Compound, Functional, Minimum distance across the interface d_min [Å], Dipole-induced potential shift at the interface [eV]
"Pm-3m CoGa(110) on Fm-3m BaTe(100), fit 2", r2SCAN+rVV10, 2.72, 1.96